r2SCAN+U gives TbCu(SO4)(OH)3 in Pnma a M_tot (excl. 4f) of 1 μB per formula unit and a magnetic polarization J with 4f moments omitted of 0.085 T.
r2SCAN+rVV10 predicts that C4H5EuN2O7S in P21/c, monoclinic has a density of states at the Fermi level of 0.15 per eV per atom.
r²SCAN gives Hg2 Mg1 Y1 in Fm-3m, cubic a ħω_p of 5.88 eV, an rms Fermi velocity ⟨v_F²⟩^(1/2) of 10.2 ×10⁵ m/s and a resistivity–mean free path product (ρλ) of 14.6 ×10⁻¹⁶ Ω m².
r²SCAN predicts that EuSn3 in Pm-3m has an unscreened free-electron (Drude) plasma energy of 4.41 eV, a minimum Drude plasma frequency over polarization directions of 4.18 eV, a lowest bulk plasmon energy of 13.79 eV, a −ε_1/ε_2 at 633 nm of 0.94, a solar absorptance α_s (opaque) of 22 % and a visible light transmission (VLT) through a 10 nm film of 16 %.
HSE06 with spin–orbit coupling gives electrons in ordered Sn0.5Ge0.5O2 in Cmmm, orthorhombic a thermoelectric power (TEP) at 300 K with doping of 1e+18 per cubic centimetre of -310 μV/K, a thermoelectric power (TEP) at 300 K with doping of 1e+19 per cubic centimetre of -133 μV/K and a thermoelectric power (TEP) at 300 K with doping of 1e+20 per cubic centimetre of -35 μV/K.
r2SCAN with spin–orbit coupling gives electrons in O9 S2 Zn3 in Cmcm, orthorhombic a thermoelectric power (TEP) at 900 K with doping of 1e+18 per cubic centimetre of -535 μV/K, a thermoelectric power (TEP) at 900 K with doping of 1e+19 per cubic centimetre of -338 μV/K and a thermoelectric power (TEP) at 900 K with doping of 1e+20 per cubic centimetre of -156 μV/K.
rev-vdW-DF2 predicts that ordered Ge0.5Si0.5O2 in I41md, tetragonal (+2% uniaxial strain along [110]) has a calculated bandgap of 3.22 eV.
r²SCAN gives CdC7H2O6·3H2O in P1 an average atomic basin volume of cadmium from Bader analysis of 14.8 Å3, an average atomic basin volume of hydrogen from Bader analysis of 2.9 Å3, an average atomic basin volume of carbon from Bader analysis of 7.9 Å3 and an average atomic basin volume of oxygen from Bader analysis of 16.2 Å3.